Simulation summary

Pt₃K₂Se₄ (Fmmm) by LDA (remark: doubtful: it relaxed to a cell whose proportions differ from the given one's by over 8%) → unit-cell volume (Z = 4) 857.3 Å³
K3BC2N2 (Cm) by r2SCAN → unit-cell volume 336.0 Å³, number of formula units Z 2
Ga₅InN₄As₂ (Cm) by MACE-MPA-0 (machine-learned potential) → unit-cell volume (24 atoms) 379.9 Å³, volume per atom 15.83 Å³
Al₅CuCrW (P4/mmm) by PBE → unit-cell volume (8 atoms) 114.1 Å³
IrCo (R-3m) by MACE-MPA-0 (machine-learned potential) → unit-cell volume (hexagonal axes, Z = 3) 77.93 Å³
Sn₃TlRb₂F₉ (P3c1) by r2SCAN → unit-cell volume (30 atoms) 630.3 Å³
C₉H₁₂O₅ (P-1) by r2SCAN+rVV10 → unit-cell volume (52 atoms) 421.7 Å³
niccolite (nickel arsenide) by revPBE → unit-cell volume (4 atoms) 60.25 Å³, volume per atom 15.06 Å³
Gd3GaO (Pnma) by r2SCAN → unit-cell volume (Z = 4) 437.6 Å³
Fe₂YbO₄ (R-3m) by CHGNet 0.3.0 (machine-learned potential) → unit-cell volume (hexagonal axes) 268.3 Å³, number of formula units Z 3
Al₂NTe (R-3m) by PET-OMat-S (machine-learned potential) → unit-cell volume (hexagonal axes, Z = 3) 189.0 Å³
ZnNi₂V (P4/mmm) by HSE06 → unit-cell volume (Z = 1) 46.47 Å³